DFT results

Compound; Symmetry; System; Theory; Remark; Volume [Å³/atom]
monoclinic In₂SnGeTe₄; P2/m; -; HSE; -; 29.6
Sr4Zn3Si; Pmm2; -; r²SCAN; -; 30.6
Zr2Mo2CN; P2/m; -; r2SCAN+D3(BJ); -; 14.1
monoclinic Ti₂Pt₃; C2/m; -; MACE-MPA-0 (machine-learned potential); -; 15.6
tetragonal YPt₂GaGe; P4/nmm; -; r²SCAN; -; 18.3
monoclinic CoPdNi₄; C2/m; -3% strain applied along the [100] axis; r²SCAN; -; 11.4
trigonal Ra₃Ir₂H₁₂; P3̄m1; -; r²SCAN; -; 14.7
Sc3TiNiPt; P4/mmm; 1 + 1 superlattice; r²SCAN; doubtful: the cell isn't fully relaxed; 18.1